| Compound | Symmetry | Case | Theory | Remark | Result |
|---|---|---|---|---|---|
| orthorhombic Ni5YSb3 | #63 | - | r2SCAN | - | N(E_F) including spin-orbit coupling 0.57 per eV per atom |
| monoclinic HfSmF7 | #4 | - | r2SCAN+rVV10 | - | E_f -4.26 eV/atom |
| Hg2Te2Se3S | Cm | -0.75% biaxial strain in the (001) plane | r2SCAN+D3(BJ) | - | first-shell Se bond distance (max.) 2.799 angstrom; strain perpendicular to the (001) plane 0.364 % |
| orthorhombic La5Ge2Se2 | #64 | - | r2SCAN+rVV10 | - | Ge 4p PDOS per atom integrated over occupied states 2.8; normalized first moment of the occupied Ge 4p projected density of states about E_F -1.97 eV; Se 4p PDOS per atom integrated over occupied states 4.4; normalized first moment of the occupied Se 4p projected density of states about E_F -4.33 eV |
| tetragonal niobium arsenide (NbAs) | #129 | - | HSE06 | - | lowest optical phonon frequency at Γ (imaginary shown as negative) 115.7 cm-1 |
| hexagonal chromium monohydride | #194 | - | vdW-DF-cx | - | average volume per atom 6.5 Å³ per atom |
| monoclinic FeCu4Ge2S7 | #5 | Cu 2p3/2 core level | HSE06 | - | E_B referred to the valence-band maximum (VBM) 929.53 eV |
| Ca4PtO6 | R-3c | at 600 K | r2SCAN | - | median free path ℓ of the phonons that carry heat 6.4 nm; thermal-conductivity-weighted median phonon group velocity 3.1 km/s; median phonon scattering time for heat-carrying modes 1.7 ps |
| rhombohedral Ni3IrTi3Si5 | #160 | +1% biaxial strain in the (0001) plane | r2SCAN | - | average volume per atom 14.9 Å³ per atom |
| ABW-type LiZnPO4·H2O | - | - | r2SCAN | signs depend on the cell's orientation | piezoelectric coefficient d15 -4.5 pC/N; piezoelectric coefficient d24 -3.7 pC/N; piezoelectric coefficient d31 -2.1 pC/N; piezoelectric coefficient d32 0.0 pC/N; piezoelectric coefficient d33 6.6 pC/N |
| trigonal LaSb2O6 | #162 | - | r2SCAN | - | ε_2 at 0.5 eV excluding the intraband (Drude) term 0.00; ε_2 at 0.75 eV excluding the intraband (Drude) term 0.07; ε_2 at 1 eV excluding the intraband (Drude) term 0.24; ε_2 at 1.25 eV excluding the intraband (Drude) term 0.33; ε_2 at 1.5 eV excluding the intraband (Drude) term 0.11; ε_2 at 2 eV excluding the intraband (Drude) term 1.4 |
| BaIn2ZrF8 | P2/m | - | r2SCAN | - | mass density 4.49 g/cc |
| Ta2O5/Si3Ge insulator-semiconductor interface | - | - | r2SCAN | a learned potential made the glass; this method failed its lab check | insulator density 6.855 g/cc; relative permittivity of the insulating film at optical frequencies 3.909 |
| Ni2PdGe2 | Immm | - | r2SCAN | - | hyperbolic bandwidth 0.00 eV; mean imaginary dielectric constant ε₂ due to interband transitions at wavelengths of 800 to 2500 nm 27 |
| tetragonal YBiP2O8 | #119 | - | r2SCAN | - | average electron effective mass 1.20 m_0 |
| tetragonal PrOCl(001) on a tetragonal CuInTe2(001) substrate | - | - | r2SCAN+rVV10 with HSE06 band edges | 4f levels left out | valence band discontinuity ΔE_v (positive if higher in PrOCl) -2.48 eV; conduction band discontinuity ΔE_c (positive if higher in PrOCl) 2.58 eV |
| hexagonal Sn2PdSc6 | #189 | - | r2SCAN | - | small-sphere absorption in water over the 400–700 nm range 18 μm²/μm³; small-sphere absorption in water over the 700–1350 nm range 7.0 μm²/μm³ |
| triclinic NiY6Br10 | #2 | - | r2SCAN+rVV10 | - | E_above_hull 0.0 meV atom⁻¹; cohesive energy 4.49 eV/atom; mass density 4.50 g/cc |
| monoclinic EuBr3·6H2O | #13 | - | r2SCAN+rVV10 | - | m_h* (14° from c) 3.2 m_0; hole effective mass at 14° from the normal to the bc plane 16 m_0; b-axis hole effective mass 46 m_0 |
| tetragonal AuRh2Sc3 | #123 | - | r2SCAN | - | dip position in the reflection spectrum 430 nm; reflectance R(λ_dip) 28 % |
| Gd2OSeF2 | P63/m | at 600 K | r2SCAN | - | κ_L along a 1.2 W/(m K); b-axis lattice thermal conductivity 1.2 W/(m K); phonon thermal conductivity parallel to c 3.0 W/(m K) |
| orthorhombic La3BS6 | #36 | - | r2SCAN | - | La 5d PDOS per atom integrated over occupied states 1.7; La 4f PDOS per atom integrated over occupied states 0.2; normalized first moment of the occupied La 4f projected density of states about the VBM -1.27 eV; B 2p PDOS per atom integrated over occupied states 2.2; S 3p PDOS per atom integrated over occupied states 4.6; normalized first moment of the occupied S 3p projected density of states about the VBM -1.99 eV |
| Fm-3m Cu(111) on R3m MoS2(0001) | - | - | r2SCAN+rVV10 with HSE06 band edges | this method failed a lab check: a barrier's change between two metals on one substrate | n-type barrier height 0.423 eV; p-type barrier height 0.988 eV |
| Mg2ScTaO6 | R3 | at 600 K | r2SCAN | - | frequency at which the normalised accumulated lattice thermal conductivity for 100 nm crystallites reaches 50% 82 cm-1; frequency at which the normalised accumulated lattice thermal conductivity for 100 nm crystallites reaches 90% 278 cm-1 |